Computed values

monoclinic Ag3SnF7 [No. 8] by PBEsol (remark: without LO-TO splitting) → highest optical phonon frequency at Γ 506 1/cm